DFT results

Task: estimate the LDA result for intermetallic Ti2CuAl [Pmmm].
Answer: cell volume V 57.03 Å³ and number of formula units Z 1